Computed values

SrVO$_3$ [P4/mbm, No. 127] / DFT (HSE06) / E$_g$ (HSE06 starting point for G₀W₀) 1.52 eV
rhombohedral perovskite LaCuO$_3$ / DFT (HSE06) / E$_g$ (HSE06 starting point for G₀W₀) 1.79 eV
Fe$_2$AlVO$_6$ [R3, No. 146], start: HSE06 / DFT (HSE06) / E$_g$ (HSE06 starting point for G₀W₀) 1.94 eV